{"formula": "SnGe3Si6", "sg": "I-4m2", "case": "-2% uniaxial strain parallel to [110]", "xc": "PET-MAD-S 1.6 (machine-learned potential)", "lowest zone-centre optic mode frequency (negative when imaginary) [cm⁻¹]": 67.13}